DFT results

| formula | symmetry | functional | result |
|---|---|---|---|
| NiCu4Au | No. 12 | DFT-r2SCAN | energy above the convex hull 40 meV atom⁻¹; E_coh 3.93 eV atom⁻¹; density of states at the Fermi energy 0.39 per eV per atom; bare linear specific-heat coefficient γb 5.52 mJ/(mol K²); theoretical density 11.45 g/cm³; formation energy with SOC 0.002 eV atom⁻¹ |
| YRuRhB2 | I-4m2 | DFT-r2SCAN | energy above the convex hull 39 meV atom⁻¹; E_coh 6.33 eV atom⁻¹; density of states at the Fermi energy 0.13 per eV per atom; bare linear specific-heat coefficient γb 1.55 mJ/(mol K²); theoretical density 7.37 g/cm³ |
| Pd8Sn2Bi | No. 71 | DFT-r2SCAN | energy above the convex hull 48 meV atom⁻¹; E_coh 4.17 eV atom⁻¹; density of states at the Fermi energy 0.38 per eV per atom; bare linear specific-heat coefficient γb 9.8 mJ/(mol K²); theoretical density 11.35 g/cm³; formation energy with SOC -0.366 eV atom⁻¹ |
| Ni5Ge2 | C2/c | DFT-r2SCAN | energy above the convex hull 105 meV atom⁻¹; E_coh 4.58 eV atom⁻¹; density of states at the Fermi energy 0.65 per eV per atom; bare linear specific-heat coefficient γb 10.71 mJ/(mol K²); theoretical density 9.13 g/cm³ |
| AgTe2Se3 | No. 139 | r2SCAN+rVV10 | energy above the convex hull 44 meV atom⁻¹; E_coh 2.72 eV atom⁻¹; density of states at the Fermi energy 0.45 per eV per atom; bare linear specific-heat coefficient γb 6.42 mJ/(mol K²); theoretical density 6.53 g/cm³; formation energy with SOC -0.009 eV atom⁻¹ |
| Pd4CuIn | No. 12 | DFT-r2SCAN | energy above the convex hull 54 meV atom⁻¹; E_coh 4.10 eV atom⁻¹; density of states at the Fermi energy 0.35 per eV per atom; bare linear specific-heat coefficient γb 4.98 mJ/(mol K²); theoretical density 11.04 g/cm³ |
| Hf5Zr5Sn6 | Amm2 | DFT-r2SCAN | energy above the convex hull 0.0 meV atom⁻¹; E_coh 5.53 eV atom⁻¹; density of states at the Fermi energy 0.48 per eV per atom; bare linear specific-heat coefficient γb 18.1 mJ/(mol K²); theoretical density 9.59 g/cm³; formation energy with SOC -0.547 eV atom⁻¹ |
| YNi2In5 | No. 71 | DFT-r2SCAN | energy above the convex hull 103 meV atom⁻¹; E_coh 3.45 eV atom⁻¹; density of states at the Fermi energy 0.35 per eV per atom; bare linear specific-heat coefficient γb 6.64 mJ/(mol K²); theoretical density 7.82 g/cm³ |